Calculated properties

[DFT-PBEsol] Ga₃AlAsSb₃ (space group R3m, rhombohedral): conventional cell volume (hexagonal axes) = 650.7 Å³, number of formula units Z = 3
[rigid-ion Morse (force field)] ordered Mg₀.₅Zn₀.₅O (space group Pmn2₁, orthorhombic): conventional cell volume (8 atoms) = 94.75 Å³
[DFT (r2SCAN)] WSi₂P₄ (space group R3m, rhombohedral): conventional cell volume (hexagonal axes) = 402.1 Å³, number of formula units Z = 3
[r²SCAN+rVV10] CaB2S4 (space group I-4): conventional cell volume = 246.5 Å³, number of atoms in the cell = 14
[DFT (r2SCAN)] CsHgInCl6 (space group P312): conventional cell volume (Z = 1) = 311.8 Å³
[r²SCAN+rVV10] ZrSnS₃ (space group R3̄, rhombohedral): conventional cell volume (hexagonal axes, 30 atoms) = 726.6 Å³, volume per atom = 24.22 Å³
[hybrid DFT (HSE06)] Sc4AsSe4 (space group I4/m): conventional cell volume = 400.7 Å³, number of atoms in the cell = 18
[DFT (r2SCAN)] Rb₃GaO₃ (space group C2/m, monoclinic): conventional cell volume (Z = 4) = 560.0 Å³
[DFT (r2SCAN)] Sc2MoAg (space group P4/mmm): conventional cell volume = 76.28 Å³, number of atoms in the cell = 4, volume per atom = 19.07 Å³
[SG4] Cu2CdGeS2Se2 (space group Fmm2): conventional cell volume = 668.6 Å³, number of formula units Z = 4, volume per atom = 20.89 Å³
[SevenNet-l3i5 (machine-learned potential)] RbKSc₂P₂O (space group I4mm, tetragonal): conventional cell volume = 327.6 Å³, number of formula units Z = 2
[DFT (r2SCAN)] ZnNb₆S₈ (space group P3̄, trigonal): conventional cell volume (Z = 1) = 271.6 Å³
[r²SCAN+SOC] GeSn₄C (space group Cm, monoclinic): conventional cell volume (Z = 2) = 308.5 Å³
[DFT-PBEsol] CeNd₂Os₂ (space group Immm, orthorhombic): conventional cell volume (10 atoms) = 232.4 Å³
[DFT (r2SCAN)] NiAs-type CoS (space group P6₃/mmc, hexagonal): conventional cell volume = 52.28 Å³, number of formula units Z = 2
[PET-OMAD-S (machine-learned potential)] ZnGa2SnN4 (space group Pmm2): conventional cell volume (8 atoms) = 99.36 Å³